Calculated properties

According to DFT-r2SCAN, Mn3Ni2IrSi6 in C2/m has a calculated band gap of 0.00 eV.
According to r2SCAN+rVV10 shifted to the HSE06 gap, C₁₀H₂₀I₈S₄ in P1̄, No. 2 has an onset of direct absorption at 1 per μm of 2.87 eV, a calculated onset above band gap of 0.09 eV, an onset of direct absorption at 10 per μm of 3.21 eV, a direct absorption at 589 nm of 0.00 per μm and an efficiency of an ideal solar cell 0.5 μm thick by direct absorption of 5.8 %.
According to DFT-r2SCAN, MnSmB₄ in Pbam, No. 55 (remark: 4f moments left out) has a log moment slope with log volume of 2.33 and a hydrostatic bulk modulus of 175 GPa.
At the MS2 level, Al₂SeS in P6̄m2, No. 187 shows a calculated band gap of 1.60 eV.
According to r2SCANh, Nb₃TaK₄O₈F₈ in P2/c, No. 13 has a formation energy of -3.16 eV/atom.
According to r2SCAN+rVV10, the (0001) face of Y₈SiTe₄Se₃ in R3̄m, No. 166 (terminated by 4 Y over SiSe₃ and, on the other side, terminated by 4 Te over 4 Y) has a mean surface energy of 1.34 J/m² and a mean tensile surface stress averaged over directions of 0.4 N/m.
At the r2SCAN+rVV10 level, BeSrI₄ in P2₁/m, No. 11 shows a quadrupole coupling size (Be) of 0.211 MHz and a highest NQR line (Be) of 0.106 MHz.
According to DFT-PBEsol, calcium pyrovanadate in P1̄, No. 2 (+1% biaxial strain parallel to (001)) has a lowest optical phonon at the zone centre (negative if imaginary) of 63.84 cm⁻¹, a mean electronic relative permittivity of 4.051 and a long-wavelength refractive index (mean over directions) of 2.013.
At the r2SCAN+rVV10 with HSE06 band edges level, the Te vacancy in Cd₄Te₃S in Pmn2₁, No. 31 (2a site, fractional coordinates 0, 0.16, 0.62, growth limit where the defect forms most readily) (remark: further charges may be stable) shows a formation energy with Fermi level at valence band top (charge +2) of -0.06 eV, a formation energy with Fermi level at valence band top (charge +1) of 1.25 eV and a formation energy with Fermi level at valence band top (charge 0) of 1.68 eV.
At the r2SCAN with HSE06 band edges level, Cu vacancy in SrCuScSe2S in Cmcm (in the growth that favours it most) shows a formation energy with Fermi level at valence band top (charge +1) of 0.93 eV, a formation energy with Fermi level at valence band top (charge 0) of 0.69 eV and a formation energy with Fermi level at valence band top (charge -1) of 0.71 eV.
According to DFT-r2SCAN, Ti2NbPd9 in P4/mmm has a formation energy of -0.53 eV/atom.
At the DFT-r2SCAN level, MgHfTeO6 in P42nm shows a formation energy of -2.46 eV/atom.
According to DFT-r2SCAN, LaCa₂S₃ in P3̄m1, No. 164 (remark: metallic, and in good metals electrons carry most of the heat) has a bulk over shear modulus of 1.58, a longitudinal sound speed of 5.84 km/s, a transverse sound speed of 3.42 km/s, a mean sound speed of 3.80 km/s, a Debye temperature of 392 K and a minimum lattice thermal conductivity of 0.85 W/(m K).
According to r2SCAN+rVV10, HfMnCu₂S₄ in Pc, No. 7 has a density of 5.67 g/cm³ and a cohesive energy of 4.87 eV/atom.
According to DFT-r2SCAN, Ti2Ta4Al3C3 in C2/c has a mean Bader charge (Ti) of 1.43 e, a mean Bader charge (Ta) of 1.06 e, a mean Bader charge (Al) of -0.37 e and a mean Bader charge (C) of -2.00 e.
At the DFT-r2SCAN level, GaPdSc₂ in P4/mmm, No. 123 shows an interband ε2 (0.5 eV) of 50, an interband ε2 (0.75 eV) of 18, an interband ε2 (1 eV) of 16, an interband ε2 (1.25 eV) of 16, an interband ε2 (1.5 eV) of 15 and an interband ε2 (2 eV) of 12.
At the r2SCAN with HSE06 band edges level, C on O's site in LaSb5O12 in R-3m (site 18h at 0.12 0.88 0.13, in the growth that favours it most) shows a formation energy with Fermi level at valence band top (charge +2) of 1.53 eV, a formation energy with Fermi level at valence band top (charge +1) of 3.76 eV, a formation energy with Fermi level at valence band top (charge -1) of 8.59 eV and a formation energy with Fermi level at valence band top (charge -2) of 12.16 eV.
According to DFT-r2SCAN, Hf2NbTe in P4/mmm has a nearest neighbours (Hf–Nb) of 2.99 Å and a nearest neighbours (Hf–Te) of 3.05 Å.
At the DFT-HSE06 level, Pb7SnSe8 in Fm-3m (-0.5% biaxial strain in the (001) plane) shows a calculated band gap of 0.31 eV.
At the DFT-r2SCAN level, RhCoY₆ in Pmn2₁, No. 31 shows a site moments (Rh) of 0.04 μB.
According to r2SCAN with HSE06 band edges, a N dopant on an O site in ScY₃O₆ in Ia3̄, No. 206 (remark: further charges may be stable) has a zero phonon line (electron capture at charge 0) of 2.99 eV.
At the r2SCAN+rVV10 level, Cs₃SbCl₇ in P4/mbm, No. 127 shows a magnetic moment of 0.00 μB/atom.
According to DFT-HSE06, Co on W's site in amorphous WO3 (remark: this method failed its lab check; a learned potential made the glass) has a standard deviation over sites of the transition level above valence band (0/-1) of 0.67 eV, a standard deviation over sites of the transition level above valence band (-2/-3) of 0.56 eV, a standard deviation over sites of the transition level above valence band (-3/-4) of 0.64 eV, a standard deviation over sites of the transition level above valence band (0/-2) of 0.43 eV, a standard deviation over sites of the transition level above valence band (-1/-3) of 0.40 eV and a standard deviation over sites of the transition level above valence band (0/-3) of 0.44 eV.
At the r2SCAN+rVV10 level, NH₄OCN in P4/nmm, No. 129 shows an elastic constant (C11) of 38.3 GPa, an elastic constant (C12) of 13.9 GPa, an elastic constant (C13) of 15.6 GPa, an elastic constant (C33) of 65.9 GPa, an elastic constant (C44) of -0.3 GPa and an elastic constant (C66) of 13.2 GPa.